DFT results

Ti4Si3GeTe4 in I-42m was studied in LDA, where its conventional cell volume (24 atoms) equals 429.6 Å³.
Within PBEsol, Cd2SSe in No. 26 is found to have a conventional cell volume of 211.8 Å³ and a number of formula units Z of 2.
Within PBEsol, BaPt2In in No. 194 is found to have a conventional cell volume of 201.6 Å³ and a number of formula units Z of 2.
Within PBEsol, Zn2Al3GaO8 in No. 166 is found to have a conventional cell volume (hexagonal axes) of 406.7 Å³, a number of formula units Z of 3 and a volume per atom of 9.683 Å³.
MnScVO5 in No. 15 was studied in r²SCAN+U, where its conventional cell volume equals 425.0 Å³ and its number of atoms in the cell equals 32.
Within r2SCAN, Ni4SnGe3 in No. 44 is found to have a conventional cell volume (16 atoms) of 231.8 Å³.
RhPt in No. 166 was studied in vdW-DF3-opt2, where its conventional cell volume (hexagonal axes, Z = 6) equals 174.9 Å³.
cadmium germanium diphosphide in No. 160 was studied in PBE+D3(BJ), where its conventional cell volume (hexagonal axes, Z = 3) equals 273.6 Å³.